First-principles data

formula	space group	theory	remark	net moment [μB/formula unit]
RhCo	No. 194	PBEsol	other calculations of this phase find no net moment	2.27